{"compound": "ScIr2In", "space_group": "Fm-3m, #225", "method": "PET-OMAD-S (machine-learned potential)", "minimum optical phonon frequency ω_min at the Γ point (imaginary modes negative) [1/cm]": 140.2, "linear CTE α_avg (300 K) [ppm/°C]": 8.576, "mean Gruneisen parameter ⟨γ⟩ (300 K)": 1.993, "isobaric heat capacity Cp at T = 300 K [J/(mol K)]": 95.64, "entropy (298.15 K) [J/(mol K)]": 135.60}